IrAl2 in Immm / PBEsol / Poisson's ratio (Voigt–Reuss–Hill average): 0.243 / polycrystalline longitudinal elastic wave velocity v_l: 6.013 km/s / v_t (polycrystal): 3.503 km/s / Debye characteristic temperature from elastic data: 480.4 K
AgCa2Ge in Fm-3m / r2SCAN / mean interband ε″ (800–2500 nm): 17